formula  space group  functional  remark  result  measured
CsLiAuBi  Ama2, #40  r2SCAN  -  theoretical density 6.221 g cm⁻³; mean nearest-neighbour distance 2.976 Å; lattice constant a 5.841 Å; lattice constant b 7.505 Å; unit-cell edge length c 13.29 Å; ⟨d⟩ from the Li site to its 2 NNs 2.793 Å  -
In2Ga2AsSb2P  Pm, #6  r2SCAN  -  theoretical density 5.353 g cm⁻³; mean nearest-neighbour distance 2.546 Å; lattice constant a 7.081 Å; lattice constant b 4.236 Å; unit-cell edge length c 7.430 Å; conventional unit cell angle β 90.09 deg  -
Fe2O3  C2/m  r2SCAN+U+rVV10  -  theoretical density 4.82 g cm⁻³; energy above the lowest-energy combination of other phases 57 meV/atom  Fe2O3 (hematite, R-3c): density = 5.27 g/cm³ (X-ray)
SrCuZnF7  C2/c  r2SCAN  -  theoretical density 4.81 g cm⁻³; cohesive energy 4.03 eV atom⁻¹  -
GaAs  P42/mnm, #136  r2SCAN+rVV10  -  theoretical density 5.06 g cm⁻³; energy above the lowest-energy combination of other phases 94 meV/atom; cohesive energy 3.39 eV atom⁻¹  GaAs (F-43m): cohesive energy = 3.17 eV per atom (enthalpy of atomisation); GaAs (zincblende, F-43m): density = 5.3 g/cm³ (300 K)
glassy Ti57Cu33B10 (at.%)  -  r2SCAN  a learned potential made the glass  density (d) 5.790 g cm⁻³; mean coordination number 12.073; average distance between bonded atoms 2.708 Å; formation energy per atom -0.067 eV atom⁻¹  -
(Ta2O5)0.384(Al2O3)0.216(HfO2)0.4 glass  -  r2SCAN+rVV10  a learned potential made the glass  mass per unit volume 7.19 g cm⁻³  -
W2Ir3B5  Imm2, #44  r2SCAN+rVV10  -  theoretical density 15.69 g cm⁻³; energy above the lowest-energy combination of other phases -39 meV/atom; cohesive energy 7.48 eV atom⁻¹; total density of states (TDOS) at EF 0.26 per eV per atom  -
Pd5Se2  C2/c, #15  r2SCAN  -  theoretical density 9.97 g cm⁻³; energy above the lowest-energy combination of other phases 38 meV/atom; cohesive energy 3.85 eV atom⁻¹; total density of states (TDOS) at EF 0.52 per eV per atom  -
PtAu  R-3m, #166  PBEsol  -  theoretical density 20.45 g cm⁻³; mean nearest-neighbour distance 2.808 Å; lattice constant a 2.808 Å; unit-cell edge length c 13.99 Å; ⟨d⟩ from the Au site to its 12 NNs 2.824 Å  -
BaCdMnO4  Fmm2, #42  r2SCAN  -  theoretical density 6.742 g cm⁻³; mean nearest-neighbour distance 2.068 Å; lattice constant a 5.399 Å; lattice constant b 5.400 Å; unit-cell edge length c 12.46 Å; ⟨d⟩ from the Cd site to its 9 NNs 2.603 Å  -
Ba3ScInN4  C2/c, #15  r2SCAN+rVV10  -  theoretical density 4.93 g cm⁻³; energy above the lowest-energy combination of other phases 110 meV/atom; cohesive energy 4.58 eV atom⁻¹; total density of states (TDOS) at EF 0.31 per eV per atom  -
Hf2Pt3SSe9  Cm, #8  HSE06+D3  -  theoretical density 8.202 g cm⁻³; mean nearest-neighbour distance 2.506 Å; lattice constant a 22.33 Å; lattice constant b 3.690 Å; unit-cell edge length c 8.463 Å; conventional unit cell angle β 101.9 deg  -
glassy Fe67Nb7Ti7B19 (at.%)  -  r2SCAN  a learned potential made the glass  mass per unit volume 7.24 g cm⁻³  -
KLaTe2  R-3m  SCAN  -  theoretical density 4.61 g cm⁻³  -
Ni2CuZn2Ga  P4/mmm, #123  r2SCAN  -  theoretical density 8.81 g cm⁻³; energy above the lowest-energy combination of other phases 15 meV/atom; cohesive energy 3.41 eV atom⁻¹; total density of states (TDOS) at EF 0.39 per eV per atom  -
Rh5AuGa4  R-3m, #166  r2SCAN  -  theoretical density 11.71 g cm⁻³; energy above the lowest-energy combination of other phases 8 meV/atom; cohesive energy 4.78 eV atom⁻¹; total density of states (TDOS) at EF 0.33 per eV per atom  -
SrNd2Os3Si9  Fmm2, #42  r2SCAN  -  theoretical density 7.34 g cm⁻³; energy above the lowest-energy combination of other phases 52 meV/atom; total density of states (TDOS) at EF 0.36 per eV per atom  -
Hf2ZnAl3  R-3m  r2SCAN  -  theoretical density 8.30 g cm⁻³; energy above the lowest-energy combination of other phases -27 meV/atom; cohesive energy 4.66 eV atom⁻¹; total density of states (TDOS) at EF 0.33 per eV per atom  -
Rh2Al3  P-3m1  r2SCAN  -  theoretical density 6.237 g cm⁻³; mean nearest-neighbour distance 2.500 Å; lattice constant a 4.160 Å; unit-cell edge length c 5.094 Å; ⟨d⟩ from the Rh site to its 11 NNs 2.650 Å  -
CsThIr4Ge4  P4/nmm, #129  r2SCAN  -  theoretical density 10.82 g cm⁻³; energy above the lowest-energy combination of other phases 0 meV/atom; cohesive energy 5.68 eV atom⁻¹; total density of states (TDOS) at EF 0.37 per eV per atom  -
Si0.95Zr0.05O1.381N0.413 glass  -  r2SCAN+rVV10  a learned potential made the glass  mass per unit volume 2.69 g cm⁻³  -
AgCuZnSiTe4  I-4, #82  r2SCAN+rVV10  -  theoretical density 5.79 g cm⁻³; energy above the lowest-energy combination of other phases 28 meV/atom; cohesive energy 3.14 eV atom⁻¹  -
Zn2TiMoN4  R3m, #160  r2SCAN  -  theoretical density 6.54 g cm⁻³; energy above the lowest-energy combination of other phases 80 meV/atom; cohesive energy 4.75 eV atom⁻¹  -